When tetragonal HfTiAg<sub>10</sub> in I4/mmm, No. 139 (uniaxial strain ∥ [001]: +1%, transverse dimensions constant) is calculated with DFT (r2SCAN), the average distance from each atom to its closest neighbor is 2.911 Å, the distance from silver to the closest atom in its first coordination shell is 2.900 Å and the largest Ag–ligand distance in the first coordination shell is 2.958 Å.
When tetragonal CaCdMo<sub>2</sub>O<sub>8</sub> in I-4, No. 82 (using the SrCaMo<sub>2</sub>O<sub>8</sub> cell parameters) is calculated with DFT (r2SCAN), the average distance from each atom to its closest neighbor is 1.908 Å and the average nearest-neighbor distance at the 8-coordinate Cd site is 2.516 Å.